Q: What does r²SCAN+U give for Li2Mn3F8 [P-1]?
A: The cell volume V is 151.7 Å³ and the number of formula units Z is 1.